First-principles data

r²SCAN run on RbZn(HSeO3)2Br (P2/c) finished: Rb-site V_zz = 2.78 ×10²¹ V/m², asymmetry parameter of the electric field gradient at Rb = 0.98, Rb NQCC (absolute value) = 8.98 MHz, highest-frequency Rb NQR line = 5.16 MHz, Zn-site V_zz = 4.26 ×10²¹ V/m², asymmetry parameter of the electric field gradient at Zn = 0.58